Calculated properties

Q: What does r2SCAN give for Al8Rh4Y in I4/mmm?
A: The energy above hull is 89 meV/atom, the cohesive energy is 5.07 eV/atom, the states at Fermi level is 0.42 per eV per atom, the unenhanced Sommerfeld coefficient is 12.9 mJ/(mol K²) and the density is 5.89 g/cm³.

Q: What does r²SCAN, harmonic give for AlZnON in Pmc2_1?
A: The ratio of the lowest phonon gap's upper edge to its lower (1 if there is no gap) by r2SCAN is 1.02, the zero-point energy by r2SCAN is 79.1 meV per atom and the vibrational entropy at 298 K by r2SCAN is 64.4 J/(mol K).

Task: estimate the r²SCAN+rVV10, harmonic, at constant volume result for BaRbP in P-42_1m (element: Ba).
Answer: harmonic heat capacity at 298 K by r2SCAN 72.9 J/(mol K)

Task: estimate the r2SCAN result for ZnCu3Pt2 in P2_1/m.
Answer: energy above hull 47 meV/atom, cohesive energy 4.36 eV/atom, states at Fermi level 0.32 per eV per atom, unenhanced Sommerfeld coefficient 4.56 mJ/(mol K²), density 13.63 g/cm³ and formation energy with spin-orbit coupling -0.253 eV/atom

Task: estimate the PBEsol+DMFT result for CoTa in Pm-3m (-2% biaxial strain in the (001) plane) (remark: not the ground state).
Answer: electronic heat capacity coefficient γ 12.338 mJ/(mol K²)

Task: estimate the PBEsol+DMFT result for AgRuSr2Si2 in P-4m2.
Answer: electronic heat capacity coefficient γ 7.698 mJ/(mol K²)

Task: estimate the r2SCAN result for AgCu2La2 in Cmmm.
Answer: energy above hull 3 meV/atom, cohesive energy 3.92 eV/atom, states at Fermi level 0.66 per eV per atom, unenhanced Sommerfeld coefficient 7.75 mJ/(mol K²) and density 7.32 g/cm³

Q: What does r²SCAN+rVV10, harmonic give for In3AuTe5 in R3 (element: Au)?
A: The ratio of the lowest phonon gap's upper edge to its lower (1 if there is no gap) by r2SCAN is 1.24, the zero-point energy by r2SCAN is 18.7 meV per atom, the vibrational entropy at 298 K by r2SCAN is 433.8 J/(mol K), the mean frequency of Au's vibrations by r2SCAN is 56 cm⁻¹, the mean force constant of Au by r2SCAN is 57 N/m and the root-mean-square displacement of Au along one axis at 0 K by r2SCAN is 0.0478 Å.

Task: estimate the r²SCAN+U result for MnAs2O4 in P42/mbc.
Answer: isochoric heat capacity (50 K) 29.4 J/(mol K), isochoric heat capacity (100 K) 65.8 J/(mol K), isochoric heat capacity (200 K) 113.4 J/(mol K), isochoric heat capacity (298 K) 137.9 J/(mol K), isochoric heat capacity (600 K) 163.1 J/(mol K) and isochoric heat capacity (1000 K) 170.1 J/(mol K)

Q: What does r2SCAN give for SnAl2InS6 in C2/c?
A: The energy above hull is 77 meV/atom, the cohesive energy is 3.93 eV/atom, the states at Fermi level is 0.20 per eV per atom, the unenhanced Sommerfeld coefficient is 4.8 mJ/(mol K²), the density is 3.60 g/cm³ and the formation energy with spin-orbit coupling is -0.869 eV/atom.

Task: estimate the r2SCAN result for PtCo4Ti5 in P4/mmm.
Answer: energy above hull 30 meV/atom, cohesive energy 5.30 eV/atom, states at Fermi level 0.77 per eV per atom, unenhanced Sommerfeld coefficient 18.2 mJ/(mol K²), density 8.05 g/cm³ and formation energy with spin-orbit coupling -0.496 eV/atom

Task: estimate the PBEsol+DMFT result for HfRuGa5 in P4/mmm.
Answer: electronic heat capacity coefficient γ 6.342 mJ/(mol K²)